Simulation summary

TaTi3C2N2 (R-3m), Zr_Ta defect, substitution level 1/4 by MS-PBEl (remark: doubtful: it includes the strain energy of another functional's geometry) -> substitution energy -0.23 eV
Ti4Ga2CN (P-3m1), V substituting for Ti (next to 3 C), 1 in 16 by r2SCAN meta-GGA -> substitution energy 0.51 eV
Ga6Pd4Ca (P-6m2), Au_Pd defect (9-fold site), substitution level 1/12 by rev-vdW-DF2 (remark: doubtful: it includes the strain energy of another functional's geometry) -> substitution energy 0.56 eV
orthorhombic LaScO3 (Pnma), Se substituting for O (4-fold site), 1 in 24 by r²SCAN+D3(BJ) -> substitution energy 5.22 eV
SnTi2Hf2S10, Te_S defect (next to 1 Sn and 2 Ti) in a sheet, substitution level 1/30 by DFT (PBEsol) -> substitution energy 0.88 eV
ordered RuCl2.5I0.5 (Amm2), Sn_Ru defect, substitution level 1/8 by HSE06 hybrid DFT (remark: doubtful: it includes the strain energy of another functional's geometry) -> substitution energy -1.09 eV
CuKSe (P6_3/mmc), P_Se defect, substitution level 1/8 by HSE06 hybrid DFT (remark: doubtful: it includes the strain energy of another functional's geometry) -> substitution energy 2.02 eV
1T-platinum diselenide, Ag_Pt defect, substitution level 1/9 by HSE06+D3(BJ) (remark: doubtful: it includes the strain energy of another functional's geometry) -> substitution energy 1.82 eV
thortveitite-type scandium pyrogermanate, Se_Ge defect, substitution level 1/8 by HSE06 hybrid DFT -> substitution energy 4.90 eV
In8P3As2Sb3 (Cm), Si_P defect (site 1 of 3), substitution level 1/9 by PET-OMat-S (machine-learned potential) -> substitution energy 1.10 eV
Ti2WC2Si (P6_3/mmc), Ga_Si defect, substitution level 1/8 by MACE-MPA-0 (machine-learned potential) -> substitution energy -0.01 eV
InNi2U2 (P4/mbm), Mg_In defect, substitution level 1/6 by DFT (PBEsol) -> substitution energy 0.49 eV
AlGa4InSb6 (P2), Te_Sb defect (next to 1 Al, 2 Ga and 1 In), substitution level 1/24 by r2SCAN meta-GGA (remark: doubtful) -> substitution energy 0.15 eV
Cd3Mg3S2Se4 (P3m1), Al_Cd defect (next to 3 S and 1 Se), substitution level 1/12 by HSE06 hybrid DFT (remark: doubtful: it includes the strain energy of another functional's geometry) -> substitution energy 0.55 eV
Zn2MgSrF8 (Cmmm), Ga_Zn defect, substitution level 1/8 by r²SCAN+rVV10 (remark: doubtful: it includes the strain energy of another functional's geometry) -> substitution energy 1.64 eV
Bi2CdRa2 (C2/c), Zn_Cd defect, substitution level 1/6 by r2SCAN meta-GGA -> substitution energy 0.17 eV
SnInY4C2 (P-6m2), Ge_In defect, substitution level 1/4 by HSE06 hybrid DFT (remark: doubtful) -> substitution energy -0.28 eV
Pd3V2 (I4/mmm), Co_Pd defect (next to 4 Pd and 8 V), substitution level 1/15 by HSE06 hybrid DFT (remark: doubtful: it includes the strain energy of another functional's geometry) -> substitution energy 0.82 eV
In2Ag2GeSe6 (Cc), vanadium-on-Ge substitution, substitution level 1/4 by HSE06 hybrid DFT -> substitution energy -0.97 eV
cadmium sulfide (R3m), Bi_S defect (site 3 of 3), substitution level 1/12 by r²SCAN+D3(BJ)-ATM -> substitution energy 3.25 eV
MoTiSe3Te (P3m1), As_Se defect (site 2 of 3), substitution level 1/12 by vdW-DF3-opt2 -> substitution energy 1.26 eV
InGaNAs (Cm), P substituting for N (next to 1 Ga and 3 In), 1 in 8 by DFT (PBEsol) -> substitution energy -0.31 eV
MgNa4Si2Se6 (C2), Sb_Si defect, substitution level 1/4 by PET-OMat-S+D3(BJ) (machine-learned potential) -> substitution energy 1.91 eV
InPdPtLa (P-6m2), Au_Pt defect, substitution level 1/8 by BLYP (remark: doubtful: it includes the strain energy of another functional's geometry) -> substitution energy 0.53 eV
RhScAs (P31m), Si_As defect (next to 6 Rh and 3 Sc), substitution level 1/9 by SevenNet-l3i5 (machine-learned potential) -> substitution energy -0.94 eV
ordered HgS0.5Te0.5 (I-42d), I_S defect, substitution level 1/8 by HSE06 hybrid DFT (remark: doubtful: the k-mesh, or the interpolation on it, may be too coarse) -> substitution energy 0.19 eV
HfAu2In (Fm-3m), Cd substituting for In, 1 in 8 by r²SCAN+SOC (remark: doubtful: it includes the strain energy of another functional's geometry) -> substitution energy -0.24 eV
ZrHf2Ba3O9 (P-3m1), N_O defect (next to 1 Hf and 1 Zr), substitution level 1/18 by HSE06 hybrid DFT (remark: doubtful: it includes the strain energy of another functional's geometry) -> substitution energy 5.81 eV
NiTi2B2 (P4/mbm), Pd_Ni defect, substitution level 1/8 by PET-OMat-S (machine-learned potential) -> substitution energy 0.18 eV
Sn5S8Se2 (P-3m1), Cl substituting for S (site 3 of 4), 1 in 24 by rVV10 (remark: doubtful) -> substitution energy -0.47 eV
Al6C3N2 (R-3m), Be_Al defect (next to 1 N), substitution level 1/24 by vdW-DF-cx (remark: doubtful: it includes the strain energy of another functional's geometry) -> substitution energy -0.14 eV
Co2IrNb (P4/mmm), Ni_Co defect, substitution level 1/16 by HSE06 hybrid DFT -> substitution energy -0.53 eV